- Sr2LaSi5 [Cmcm]: r²SCAN+rVV10 principal plasma energy ratio ħω_p,mid/ħω_p,max 0.45, solar absorption efficiency of a flat surface 45 %, T_vis (daylight, 10 nm thick film) 53 %, plasmonic quality factor −ε1/ε2 at 633 nm 0.38, reflectivity at 633 nm 48 %, reflectivity difference ΔR between polarisations at λ = 633 nm 26 points
- Ca8Mg2NiPt [P422]: DFT (r2SCAN) principal plasma energy ratio ħω_p,mid/ħω_p,max 0.90, solar absorption efficiency of a flat surface 28 %, T_vis (daylight, 10 nm thick film) 55 %, plasmonic quality factor −ε1/ε2 at 633 nm 1.45, reflectivity at 633 nm 72 %, reflectivity difference ΔR between polarisations at λ = 633 nm 9 points
- Ba5C24F8 [P-3]: DFT (r2SCAN) principal plasma energy ratio ħω_p,mid/ħω_p,max 1, solar absorption efficiency of a flat surface 72 %, plasmonic quality factor −ε1/ε2 at 555 nm 0.00, reflectivity at 555 nm 10 %, reflectivity difference ΔR between polarisations at λ = 555 nm 8 points
- LaMg4Zn2 [Pnnm]: DFT (r2SCAN) principal plasma energy ratio ħω_p,mid/ħω_p,max 0.86, solar absorption efficiency of a flat surface 29 %, T_vis (daylight, 10 nm thick film) 23 %, plasmonic quality factor −ε1/ε2 at 633 nm 0.86, reflectivity at 633 nm 74 %, reflectivity difference ΔR between polarisations at λ = 633 nm 4 points